Calculations on ZrTi$_{3}$Ni$_{12}$ in P4/mmm with DFT-r2SCAN yield an EFG V$_{zz}$ (Zr) of -0.34 ×10²¹ V/m², an EFG asymmetry parameter η at the Zr site of 0.00, a magnitude of the Zr quadrupole coupling constant of 1.44 MHz and a highest-frequency Zr NQR line of 0.432 MHz.
With r2SCAN+U, we obtain for A-site-ordered perovskite LaCu$_{3}$Mn$_{4}$O$_{12}$ an abs. cross section per particle volume (small sphere in water, 400–700 nm) of 7.5 μm²/μm³ and an abs. cross section per particle volume (small sphere in water, 700–1350 nm) of 4.6 μm²/μm³.
Calculations on S in P212121 with r2SCAN+rVV10 yield a calculated smallest direct band-gap energy E$_{g}$,dir of 1.79 eV.
Calculations on Hf6Mn3Ni in P4/mmm with a learned potential, on a structure that the potential relaxed and DFT didn't yield a MLIP-relaxed volume (no DFT relaxation) of 17.26 Å^3/atom, an E$_{f}$ (MLIP energy and geometry, not DFT-relaxed) of -0.105 eV/atom and a MLIP energy above competing phases (MLIP-relaxed structure, no DFT relaxation) of 96 meV atom⁻¹.
Calculations on a neutral vacant Ba site (Va$_\text{Ba}$) in Ba$_{8}$V$_{7}$O$_{22}$ in C2/m (under Ba-rich conditions, 4i site with fractional coordinates 0.18, 0, 0.54) with r2SCAN+U yield a ΔE$_{f}$ of 3.75 eV.
Calculations on β-TeO$_{3}$ (+1.5% uniaxial deformation along [0001]) with DFT-PBEsol yield a lowest Γ-point phonon frequency excluding acoustic modes (imaginary reported as negative) of 193.8 cm^-1, a Tr(κ$_{L}$)/3 at room temperature of 48.02 W/mK, a lattice thermal conductivity perpendicular to the c axis at room temperature of 40.72 W/mK, a c-axis κ$_{lat}$ at room temperature of 62.61 W/mK and a lattice thermal conductivity (κ$_{xx}$ + κ$_{yy}$ + κ$_{zz}$)/3 at room temperature with one isotope per element of 49.68 W/mK.
Calculations on VTiTaSi$_{3}$ in Imm2 with DFT-PBEsol yield an atomic volume of 15.6 Å^3/atom.
Calculations on ZrSn$_{2}$O$_{6}$ in P$\bar{3}$1m with DFT-r2SCAN yield a basal-plane hole effective mass of 7.9 m_e and a c-axis hole mass m$_{h}$,c of 1.0 m_e.
Calculations on Ag$_{3}$Au$_{2}$ (107) in I4/mmm with r2SCAN+rVV10 yield an E$_{surf}$ of 1.29 J m⁻².
With dielectric-dependent PBE0, we obtain for the single-layer MoS$_{2}$–a-B$_{2}$Si$_{2}$O$_{7}$ interface (remark: a learned potential made the glass; this method failed its lab check) a calculated insulator bandgap E$_{g}$ of 10.426 eV.
Calculations on NiGeTeO6 in P-31c with r2SCAN+U yield a net spin moment of 0.00 Bohr magnetons per atom.
With DFT-r2SCAN, we obtain for In$_{3}$Al$_{2}$P$_{2}$As$_{3}$ (100) in Imm2 (8.2 Å thick) a surface electron affinity χ of 3.92 eV.
With CHGNet 0.3.0+D3(BJ) (machine-learned potential), we obtain for YInO$_{3}$ in Pnma (+1.5% biaxial strain parallel to (001)) a lowest Γ-point phonon frequency excluding acoustic modes (imaginary reported as negative) of 62.51 cm^-1.
With DFT (LDA), we obtain for AgMgInTe$_{3}$ in Cm (remark: doubtful) a directionally averaged hole effective mass (harmonic mean) of 0.160 m_e.
Calculations on Fe on the Be site (Fe$_\text{Be}$) in wurtzite BeTe with r2SCAN with HSE06 band edges yield a zero-phonon line for hole capture in charge state -1 of 1.61 eV, a d$_{FC}$ (hole capture, initial charge state -1) of 0.10 eV, a photoluminescence peak energy for radiative recombination of a valence-band hole with the defect in charge state -1 of 1.51 eV and a 300 K emission peak width (FWHM) for capture of a VBM hole by the -1 charge state of 0.17 eV.
Calculations on LiUI$_{6}$ in P$\bar{3}$1m with r2SCAN+rVV10 yield an E$_{hull}$ of 0.0 meV atom⁻¹, an energy of cohesion of 3.07 eV/atom, a mass density of 5.23 g cm⁻³ and a formation energy with SOC of -1.044 eV/atom.